Cu2ZnSiS4 [Pmn2_1] / ensemble Monte Carlo (on r2SCAN's valleys corrected by HSE06) / drop in electron drift velocity from its peak to its value at twice the peak field 11 % / maximum of the electron velocity–field curve 1.43 10⁷ cm/s / field required for 90% of maximum electron velocity 33 kV/cm / electron mobility parallel to the electric field (Monte Carlo) 610 cm²/Vs / average energy per electron in an electric field of 100 kV/cm 0.304 eV / transient electron drift velocity averaged over the initial 50 nm at 100 kV/cm 1.95 10⁷ cm/s
Zn5SeS4 [I-4m2] / ensemble Monte Carlo (on r2SCAN's valleys corrected by HSE06) / drop in electron drift velocity from its peak to its value at twice the peak field 35 % / maximum of the electron velocity–field curve 1.84 10⁷ cm/s / field required for 90% of maximum electron velocity 48 kV/cm / electron mobility parallel to the electric field (Monte Carlo) 540 cm²/Vs / electric field at peak electron drift velocity 62 kV/cm / average energy per electron in an electric field of 100 kV/cm 0.794 eV